carborundum (P4$_{2}$/mnm) | PET-OMat-S (machine-learned potential) | conventional cell volume (8 atoms) 87.50 Å³
Cs2NaNbF6 (Fm-3m) | DFT-r2SCAN | conventional cell volume (Z = 4) 701.2 Å³
ZnOs$_{2}$Ti$_{6}$ (Fmmm) | r2SCAN+rVV10 | conventional cell volume (36 atoms) 551.9 Å³ | volume per atom 15.33 Å³
TiSiO4 (Cmmm) | DFT (LDA) | conventional cell volume 107.4 Å³ | number of formula units Z 2
Na3NiO4 (P2/c) | r2SCAN+U | conventional cell volume 177.0 Å³ | number of atoms in the cell 16 | volume per atom 11.06 Å³
Hf2Pd2Zn (P4/mbm) | DFT-PBE | conventional cell volume 184.7 Å³ | number of atoms in the cell 10
Cu2InAlO4 (P-3m1) | rSCAN | conventional cell volume 94.04 Å³ | number of formula units Z 1
rock-salt yttrium(II) oxide | DFT-r2SCAN | conventional cell volume 110.3 Å³ | number of formula units Z 4
tetragonal MnNi2GaH (P4/mmm) | DFT-r2SCAN | conventional cell volume 49.95 Å³ | number of atoms in the cell 5 | volume per atom 9.990 Å³
tetragonal lead titanium oxide | optB88-vdW | conventional cell volume (5 atoms) 64.89 Å³
CSi$_{3}$ (Pmmn) | PET-OMAD-S (machine-learned potential) | conventional cell volume 117.4 Å³ | number of atoms in the cell 8
Bi$_{4}$Sc$_{5}$Te (Immm) | DFT-r2SCAN | conventional cell volume (20 atoms) 537.6 Å³ | volume per atom 26.88 Å³
Sn$_{3}$HfO$_{8}$ (Immm) | DFT-PBEsol | conventional cell volume 294.3 Å³ | number of atoms in the cell 24
Cd$_{2}$SSe (I4$_{1}$/amd) | DFT-PBEsol | conventional cell volume 337.0 Å³ | number of formula units Z 4
W$_{2}$HfC$_{2}$ (C2/m) | SG4 | conventional cell volume (10 atoms) 121.4 Å³
NiLuLiSi (F$\bar{4}$3m) | MACE-MPA-0 (machine-learned potential) | conventional cell volume (Z = 4) 232.5 Å³ | volume per atom 14.53 Å³
TaW (Cmme) | DFT-r2SCAN | conventional cell volume 135.2 Å³ | number of formula units Z 4
Zn$_{2}$SnCs$_{2}$Te$_{4}$ (C2/m) | DFT-r2SCAN | conventional cell volume (Z = 2) 656.0 Å³
Th3PaAl4 (Pm) | DFT-r2SCAN | conventional cell volume 208.6 Å³ | number of atoms in the cell 8
SrRh2Sb2 (P4/nmm) | DFT-r2SCAN | conventional cell volume 221.2 Å³ | number of atoms in the cell 10 | volume per atom 22.12 Å³
K3AuO (Pm-3m) | DFT-r2SCAN | conventional cell volume 142.9 Å³ | number of formula units Z 1
NbK$_{3}$O$_{8}$ (I$\bar{4}$2m) | MACE-MPA-0 (machine-learned potential) | conventional cell volume 391.1 Å³ | number of atoms in the cell 24
NbCr2MnO8 (Cm) | SevenNet-l3i5 (machine-learned potential) | conventional cell volume 299.4 Å³ | number of formula units Z 2
RuGa2Al6 (P-62m) | DFT-r2SCAN | conventional cell volume (9 atoms) 142.3 Å³